First-principles data

## Ba₄BiZn₅ (#12)
r²SCAN results
remark: doubtful: the cell and its end members may not have kept one structure
energy of mixing from Ba2Zn3 and Ba2Bi3 in the Immm structure: 22.37 meV/atom